First-principles data

At the r2SCAN + spin-orbit coupling level, p-type transport in ordered Hf$_{0.25}$Zr$_{0.75}$O$_2$ (I$\bar{4}$2m) shows a Seebeck coefficient at 900 K (doping 1e+18 per cm³) of 900 μV/K, a Seebeck coefficient at 900 K (doping 1e+19 per cm³) of 702 μV/K, a Seebeck coefficient at 900 K (doping 1e+20 per cm³) of 504 μV/K and a Seebeck coefficient at 900 K (doping 1e+21 per cm³) of 307 μV/K. At the r2SCAN + spin-orbit coupling level, electrons in Cu2Al2Se3S (C2) shows a Seebeck coefficient at 900 K (doping 1e+18 per cm³) of -434 μV/K, a Seebeck coefficient at 900 K (doping 1e+19 per cm³) of -244 μV/K and a Seebeck coefficient at 900 K (doping 1e+20 per cm³) of -120 μV/K. At the r2SCAN + spin-orbit coupling level, mobile electrons in RbAuF$_6$ (R$\bar{3}$) (remark: The electrons are so heavy that they may hop rather than move in bands, which the calculation assumes) shows a Seebeck coefficient at 900 K (doping 1e+18 per cm³) of -883 μV/K, a Seebeck coefficient at 900 K (doping 1e+19 per cm³) of -684 μV/K, a Seebeck coefficient at 900 K (doping 1e+20 per cm³) of -486 μV/K and a Seebeck coefficient at 900 K (doping 1e+21 per cm³) of -285 μV/K. According to HSE06 + spin-orbit coupling, electrons in SrC2-II (C2/c) has a Seebeck coefficient at 900 K (doping 1e+18 per cm³) of -567 μV/K, a Seebeck coefficient at 900 K (doping 1e+19 per cm³) of -370 μV/K and a Seebeck coefficient at 900 K (doping 1e+20 per cm³) of -183 μV/K. At the r2SCAN + spin-orbit coupling level, p-type transport in Ba$_2$SiN$_2$ (Cmce) (remark: The undoped crystal's own electrons and holes change the coefficient by 10 μV/K or more up to 10²⁰ per cm³ at 300 K, up to 10²⁰ at 600 K and up to 10²¹ at 900 K, and the second set's often at heavier doping and lower temperature too. Those values, of which some even have their sign reversed, hang on the overlap, and on giving electrons and holes the same relaxation time. r2SCAN can close a real gap) shows a Seebeck coefficient at 900 K (doping 1e+18 per cm³) of -9 μV/K, a Seebeck coefficient at 900 K (doping 1e+19 per cm³) of -8 μV/K, a Seebeck coefficient at 900 K (doping 1e+20 per cm³) of 6 μV/K and a Seebeck coefficient at 900 K (doping 1e+21 per cm³) of 34 μV/K. At the HSE06 + spin-orbit coupling level, p-type transport in Ba$_2$LaNbO$_6$ (C2/m) shows a Seebeck coefficient at 900 K (doping 1e+18 per cm³) of 866 μV/K, a Seebeck coefficient at 900 K (doping 1e+19 per cm³) of 667 μV/K, a Seebeck coefficient at 900 K (doping 1e+20 per cm³) of 469 μV/K and a Seebeck coefficient at 900 K (doping 1e+21 per cm³) of 273 μV/K. According to HSE06 + spin-orbit coupling, p-type transport in Rb$_2$PdC$_2$ (P$\bar{3}$m1) has a Seebeck coefficient at 900 K (doping 1e+18 per cm³) of 800 μV/K, a Seebeck coefficient at 900 K (doping 1e+19 per cm³) of 601 μV/K, a Seebeck coefficient at 900 K (doping 1e+20 per cm³) of 403 μV/K and a Seebeck coefficient at 900 K (doping 1e+21 per cm³) of 204 μV/K. According to r2SCAN + spin-orbit coupling, mobile electrons in barium hexaboride (BaB$_6$) (Pm$\bar{3}$m) (remark: The undoped crystal's own electrons and holes change the coefficient by 10 μV/K or more up to 10¹⁹ per cm³ at 300 K, up to 10²⁰ at 600 K and up to 10²⁰ at 900 K, and the second set's often at heavier doping and lower temperature too. Those values hang on the gap, and on giving electrons and holes the same relaxation time. r2SCAN usually makes a gap too narrow. HSE06 gives these bands a gap of 0.40 eV) has a Seebeck coefficient at 900 K (doping 1e+18 per cm³) of -12 μV/K, a Seebeck coefficient at 900 K (doping 1e+19 per cm³) of -22 μV/K and a Seebeck coefficient at 900 K (doping 1e+20 per cm³) of -94 μV/K. According to HSE06 + spin-orbit coupling, mobile electrons in Heusler YPd$_2$Bi has a Seebeck coefficient at 900 K (doping 1e+18 per cm³) of 12 μV/K, a Seebeck coefficient at 900 K (doping 1e+19 per cm³) of 12 μV/K, a Seebeck coefficient at 900 K (doping 1e+20 per cm³) of 8 μV/K and a Seebeck coefficient at 900 K (doping 1e+21 per cm³) of -28 μV/K. According to HSE06 + spin-orbit coupling, p-type transport in Hf$_2$TiS$_6$ (C2/m) has a Seebeck coefficient at 900 K (doping 1e+18 per cm³) of 690 μV/K, a Seebeck coefficient at 900 K (doping 1e+19 per cm³) of 509 μV/K, a Seebeck coefficient at 900 K (doping 1e+20 per cm³) of 312 μV/K and a Seebeck coefficient at 900 K (doping 1e+21 per cm³) of 132 μV/K. According to HSE06 + spin-orbit coupling, p-type transport in HgBeS$_2$ (Pna2$_1$) has a Seebeck coefficient at 900 K (doping 1e+18 per cm³) of 719 μV/K, a Seebeck coefficient at 900 K (doping 1e+19 per cm³) of 521 μV/K, a Seebeck coefficient at 900 K (doping 1e+20 per cm³) of 326 μV/K and a Seebeck coefficient at 900 K (doping 1e+21 per cm³) of 152 μV/K. At the HSE06 + spin-orbit coupling level, p-type transport in Ba$_3$MoO$_6$ (P2$_1$/c) (remark: The holes are so heavy that they may hop rather than move in bands, which the calculation assumes) shows a Seebeck coefficient at 900 K (doping 1e+18 per cm³) of 832 μV/K, a Seebeck coefficient at 900 K (doping 1e+19 per cm³) of 634 μV/K, a Seebeck coefficient at 900 K (doping 1e+20 per cm³) of 436 μV/K and a Seebeck coefficient at 900 K (doping 1e+21 per cm³) of 237 μV/K. At the r2SCAN + spin-orbit coupling level, mobile electrons in 2H-molybdenum sulfide selenide (remark: The undoped crystal's own electrons and holes change the coefficient by 10 μV/K or more up to 10¹⁸ per cm³ at 900 K, and the second set's often at heavier doping and lower temperature too. Those values hang on the gap, and on giving electrons and holes the same relaxation time. r2SCAN usually makes a gap too narrow. HSE06 gives these bands a gap of 1.35 eV) shows a Seebeck coefficient at 900 K (doping 1e+18 per cm³) of -492 μV/K, a Seebeck coefficient at 900 K (doping 1e+19 per cm³) of -562 μV/K, a Seebeck coefficient at 900 K (doping 1e+20 per cm³) of -370 μV/K and a Seebeck coefficient at 900 K (doping 1e+21 per cm³) of -183 μV/K. According to HSE06 + spin-orbit coupling, mobile electrons in Rh$_2$TeO$_6$ (P4$_2$/mnm) has a Seebeck coefficient at 900 K (doping 1e+18 per cm³) of -712 μV/K, a Seebeck coefficient at 900 K (doping 1e+19 per cm³) of -516 μV/K, a Seebeck coefficient at 900 K (doping 1e+20 per cm³) of -318 μV/K and a Seebeck coefficient at 900 K (doping 1e+21 per cm³) of -131 μV/K. At the HSE06 + spin-orbit coupling level, p-type transport in ZnBeS$_2$ (P$\bar{4}$m2) shows a Seebeck coefficient at 900 K (doping 1e+18 per cm³) of 702 μV/K, a Seebeck coefficient at 900 K (doping 1e+19 per cm³) of 504 μV/K, a Seebeck coefficient at 900 K (doping 1e+20 per cm³) of 311 μV/K and a Seebeck coefficient at 900 K (doping 1e+21 per cm³) of 150 μV/K. At the r2SCAN + spin-orbit coupling level, p-type transport in GdFeO3-type BiRhO$_3$ (remark: The undoped crystal's own electrons and holes change the coefficient by 10 μV/K or more up to 10¹⁹ per cm³ at 600 K and up to 10²⁰ at 900 K, and the second set's often at heavier doping and lower temperature too. Those values, of which some even have their sign reversed, hang on the gap, and on giving electrons and holes the same relaxation time. r2SCAN usually makes a gap too narrow. HSE06 gives these bands a gap of 1.65 eV) shows a Seebeck coefficient at 900 K (doping 1e+18 per cm³) of -57 μV/K, a Seebeck coefficient at 900 K (doping 1e+19 per cm³) of 37 μV/K, a Seebeck coefficient at 900 K (doping 1e+20 per cm³) of 349 μV/K and a Seebeck coefficient at 900 K (doping 1e+21 per cm³) of 210 μV/K. At the HSE06 + spin-orbit coupling level, mobile electrons in BiAs$_2$S$_4$ (P1) shows a Seebeck coefficient at 900 K (doping 1e+18 per cm³) of -672 μV/K, a Seebeck coefficient at 900 K (doping 1e+19 per cm³) of -478 μV/K, a Seebeck coefficient at 900 K (doping 1e+20 per cm³) of -282 μV/K and a Seebeck coefficient at 900 K (doping 1e+21 per cm³) of -99 μV/K. According to r2SCAN + spin-orbit coupling, electrons in Pd2GeO6 (C2/m) has a Seebeck coefficient at 900 K (doping 1e+18 per cm³) of -724 μV/K, a Seebeck coefficient at 900 K (doping 1e+19 per cm³) of -527 μV/K, a Seebeck coefficient at 900 K (doping 1e+20 per cm³) of -335 μV/K and a Seebeck coefficient at 900 K (doping 1e+21 per cm³) of -174 μV/K. According to r2SCAN + spin-orbit coupling, mobile electrons in Bi$_3$ScS$_6$ (P2$_1$/m) (remark: The undoped crystal's own electrons and holes change the coefficient by 10 μV/K or more up to 10¹⁹ per cm³ at 900 K, and the second set's often at heavier doping and lower temperature too. Those values hang on the gap, and on giving electrons and holes the same relaxation time. r2SCAN usually makes a gap too narrow. HSE06 gives these bands a gap of 1.07 eV) has a Seebeck coefficient at 900 K (doping 1e+18 per cm³) of -270 μV/K, a Seebeck coefficient at 900 K (doping 1e+19 per cm³) of -410 μV/K, a Seebeck coefficient at 900 K (doping 1e+20 per cm³) of -231 μV/K and a Seebeck coefficient at 900 K (doping 1e+21 per cm³) of -50 μV/K. At the r2SCAN + spin-orbit coupling level, p-type transport in BaTi$_4$(PO$_4$)$_6$ (R$\bar{3}$) (remark: The holes are so heavy that they may hop rather than move in bands, which the calculation assumes) shows a Seebeck coefficient at 900 K (doping 1e+18 per cm³) of 861 μV/K, a Seebeck coefficient at 900 K (doping 1e+19 per cm³) of 663 μV/K, a Seebeck coefficient at 900 K (doping 1e+20 per cm³) of 465 μV/K and a Seebeck coefficient at 900 K (doping 1e+21 per cm³) of 266 μV/K. According to r2SCAN + spin-orbit coupling, electrons in AgCuHgSiSe4 (I-4) (remark: The undoped crystal's own electrons and holes change the coefficient by 10 μV/K or more up to 10¹⁸ per cm³ at 600 K and up to 10¹⁹ at 900 K, and the second set's often at heavier doping and lower temperature too. Those values hang on the gap, and on giving electrons and holes the same relaxation time. r2SCAN usually makes a gap too narrow. HSE06 gives these bands a gap of 0.80 eV) has a Seebeck coefficient at 900 K (doping 1e+18 per cm³) of -105 μV/K, a Seebeck coefficient at 900 K (doping 1e+19 per cm³) of -129 μV/K and a Seebeck coefficient at 900 K (doping 1e+20 per cm³) of -131 μV/K. According to r2SCAN + spin-orbit coupling, holes in Ca3GaN3 (P63/m) (remark: The undoped crystal's own electrons and holes change the coefficient by 10 μV/K or more up to 10¹⁸ per cm³ at 900 K, and the second set's often at heavier doping and lower temperature too. Those values hang on the gap, and on giving electrons and holes the same relaxation time. r2SCAN usually makes a gap too narrow. HSE06 gives these bands a gap of 1.86 eV) has a Seebeck coefficient at 900 K (doping 1e+18 per cm³) of 763 μV/K, a Seebeck coefficient at 900 K (doping 1e+19 per cm³) of 589 μV/K, a Seebeck coefficient at 900 K (doping 1e+20 per cm³) of 391 μV/K and a Seebeck coefficient at 900 K (doping 1e+21 per cm³) of 198 μV/K. According to HSE06 + spin-orbit coupling, mobile electrons in zinc gallate (ZnGa$_2$O$_4$) (Imma) has a Seebeck coefficient at 900 K (doping 1e+18 per cm³) of -466 μV/K, a Seebeck coefficient at 900 K (doping 1e+19 per cm³) of -272 μV/K and a Seebeck coefficient at 900 K (doping 1e+20 per cm³) of -106 μV/K. According to HSE06 + spin-orbit coupling, holes in LaF3 (P-3c1) has a Seebeck coefficient at 900 K (doping 1e+18 per cm³) of 809 μV/K, a Seebeck coefficient at 900 K (doping 1e+19 per cm³) of 611 μV/K, a Seebeck coefficient at 900 K (doping 1e+20 per cm³) of 413 μV/K and a Seebeck coefficient at 900 K (doping 1e+21 per cm³) of 224 μV/K. At the r2SCAN + spin-orbit coupling level, electrons in ZnAlON (Pmc21) shows a Seebeck coefficient at 900 K (doping 1e+18 per cm³) of -480 μV/K, a Seebeck coefficient at 900 K (doping 1e+19 per cm³) of -286 μV/K and a Seebeck coefficient at 900 K (doping 1e+20 per cm³) of -117 μV/K. According to HSE06 + spin-orbit coupling, mobile electrons in silicon monotelluride (SiTe) (Cmc2$_1$) has a Seebeck coefficient at 900 K (doping 1e+18 per cm³) of -484 μV/K, a Seebeck coefficient at 900 K (doping 1e+19 per cm³) of -362 μV/K, a Seebeck coefficient at 900 K (doping 1e+20 per cm³) of -178 μV/K and a Seebeck coefficient at 900 K (doping 1e+21 per cm³) of -84 μV/K. At the r2SCAN + spin-orbit coupling level, p-type transport in vacancy-ordered double perovskite rubidium hexabromotitanate(IV) shows a Seebeck coefficient at 900 K (doping 1e+18 per cm³) of 784 μV/K, a Seebeck coefficient at 900 K (doping 1e+19 per cm³) of 587 μV/K, a Seebeck coefficient at 900 K (doping 1e+20 per cm³) of 389 μV/K and a Seebeck coefficient at 900 K (doping 1e+21 per cm³) of 197 μV/K. At the r2SCAN + spin-orbit coupling level, hole carriers in Hg2Ge2AsP3 (C2) (remark: The undoped crystal's own electrons and holes change the coefficient by 10 μV/K or more up to 10¹⁸ per cm³ at 300 K, up to 10¹⁹ at 600 K and up to 10¹⁹ at 900 K, and the second set's often at heavier doping and lower temperature too. Those values, of which some even have their sign reversed, hang on the gap, and on giving electrons and holes the same relaxation time. r2SCAN usually makes a gap too narrow. HSE06 gives these bands a gap of 0.49 eV) shows a Seebeck coefficient at 900 K (doping 1e+18 per cm³) of -47 μV/K, a Seebeck coefficient at 900 K (doping 1e+19 per cm³) of 144 μV/K, a Seebeck coefficient at 900 K (doping 1e+20 per cm³) of 229 μV/K and a Seebeck coefficient at 900 K (doping 1e+21 per cm³) of 110 μV/K. According to r2SCAN + spin-orbit coupling, mobile electrons in KLiSi$_2$O$_5$ (P2$_1$) has a Seebeck coefficient at 900 K (doping 1e+18 per cm³) of -550 μV/K, a Seebeck coefficient at 900 K (doping 1e+19 per cm³) of -353 μV/K and a Seebeck coefficient at 900 K (doping 1e+20 per cm³) of -168 μV/K. According to HSE06 + spin-orbit coupling, holes in ZrMoO5 (C2/c) has a Seebeck coefficient at 900 K (doping 1e+18 per cm³) of 738 μV/K, a Seebeck coefficient at 900 K (doping 1e+19 per cm³) of 539 μV/K, a Seebeck coefficient at 900 K (doping 1e+20 per cm³) of 340 μV/K and a Seebeck coefficient at 900 K (doping 1e+21 per cm³) of 132 μV/K. According to r2SCAN + spin-orbit coupling, p-type transport in CaTi$_4$O$_9$ (P4/n) has a Seebeck coefficient at 900 K (doping 1e+18 per cm³) of 841 μV/K, a Seebeck coefficient at 900 K (doping 1e+19 per cm³) of 643 μV/K, a Seebeck coefficient at 900 K (doping 1e+20 per cm³) of 444 μV/K and a Seebeck coefficient at 900 K (doping 1e+21 per cm³) of 244 μV/K. According to r2SCAN + spin-orbit coupling, mobile electrons in ScInSnF$_6$ (P3m1) has a Seebeck coefficient at 900 K (doping 1e+18 per cm³) of -733 μV/K, a Seebeck coefficient at 900 K (doping 1e+19 per cm³) of -535 μV/K, a Seebeck coefficient at 900 K (doping 1e+20 per cm³) of -341 μV/K and a Seebeck coefficient at 900 K (doping 1e+21 per cm³) of -166 μV/K.